DFT results

With r2SCAN meta-GGA, we obtain for SrGaB2O6 in R-3 (-1% biaxial strain in the (0001) plane) an out-of-plane strain ε⊥ for the (0001) orientation of 1.392 %.
With DFT (PBEsol), we obtain for a neutral In vacancy (site 2 of 4) in In4N3P in P3m1 (32-atom cell, from the pure elements) an E_form of 4.7 eV.
Calculations on Sr2CoGa3 in P63/mmc with r2SCAN meta-GGA yield a volume dependence of the magnetic moment, ∂ln m/∂ln V of 0.95 and an incompressibility K of 41.5 GPa.
With r2SCAN meta-GGA, we obtain for Sr4Au3Zn in Pmm2 a V/N of 30 Å^3/atom.
Calculations on MgHg3S4 in P-43m with DFT-LDA yield an average electron effective mass of 0.06 m0.
With r²SCAN+D3(BJ), we obtain for La3LuLi4O4 in I4mm a formation enthalpy of -2.0 eV per atom.
With r²SCAN with HSE06 band edges, we obtain for a S vacancy (V_S) in ordered Cd0.25Zn0.75S in P-43m (remark: further charges may be stable) a zero-phonon line (ZPL) for hole capture at q = +1 of 1.71 eV, a relaxation energy E_rel (hole capture, initial charge +1) of 1.13 eV, an average phonon energy for hole capture in charge state +1 of 14 meV, a Huang–Rhys factor (lower bound) for hole capture in the +1 charge state of 82.6, a classical hole capture barrier from the configuration coordinate diagram (initial charge +1) of 0.07 eV and a PL band maximum ħω_max for radiative capture of a VBM hole in charge state +1 of 0.58 eV.
Calculations on Rb2AgTaS4 in Fddd with r²SCAN+rVV10 yield a nearest-neighbour Ta–S distance of 2.29 Å, a nearest-neighbour Ag–S distance of 2.54 Å and a nearest-neighbour Rb–S distance of 3.42 Å.
With HSE06 hybrid DFT, we obtain for ZnSnP14 in Pnma an intrinsic thermopower at 900 K of -468 μV K⁻¹.
With Ziman's formula (on r²SCAN's electron-phonon coupling, with PBEsol's spin-orbit correction), we obtain for Hf4B2N3 in P-3m1 (spin-orbit: if heavy) a d ln ρe-ph/dT at T = 300 K (r2SCAN, SOC-corrected where applicable) of 0.411 % per K.
With r2SCAN meta-GGA, we obtain for Tl2Ni(CN)4 in P21/c a C44 of 5.4 GPa, a C55 of 10.2 GPa, a C66 of 5.2 GPa, a C15 of -6.6 GPa, a C25 of 1.2 GPa and a C35 of -5.4 GPa.
With DFT (PBEsol), we obtain for a (1 0 1)-oriented FeIr4Zn surface in P4/mmm (10.5 Å thick layer) (remark: not the ground state) a mean density of states in a window of roughly ±0.2 eV centred on EF of 1.061 states/eV per atom, an electron spin polarization in an energy window around EF of 4.58 % and a maximum site-projected spin moment of 2.394 Bohr magnetons.
With r²SCAN+rVV10, we obtain for C20H20AsF6O4S12 in P-1 a reflectivity for light of wavelength 450 nm of 14 %, a reflectivity for light of wavelength 550 nm of 12 %, a reflectivity for light of wavelength 633 nm of 9 % and a reflectivity for light of wavelength 650 nm of 8 %.
With r2SCAN meta-GGA, we obtain for Nd3Si2O8Cl in Pnma a root-mean-square displacement of neodymium atoms along a at 298 K of 0.065 Å, a root mean square displacement (RMSD) of Nd along the crystallographic b axis at 298 K of 0.069 Å, a square root of the c-axis mean-square displacement (MSD) of Nd at 298 K of 0.066 Å, a root-mean-square displacement of silicon atoms along a at 298 K of 0.066 Å, a root mean square displacement (RMSD) of Si along the crystallographic b axis at 298 K of 0.066 Å and a square root of the c-axis mean-square displacement (MSD) of Si at 298 K of 0.059 Å.
With r²SCAN with HSE06 band edges, we obtain for Y-site Zr (Zr_Y) in double perovskite Ba2YSbO6 a number of singly occupied orbitals in the +1 charge state of 0.00, a number of singly occupied orbitals in the 0 charge state of 1 and a number of singly occupied orbitals in the -1 charge state of 0.00.
Calculations on CuRe2(NH3)4O8 in P-1 with r²SCAN+U+rVV10 yield an average spin moment per Cu atom including induced moments of 1 Bohr magnetons.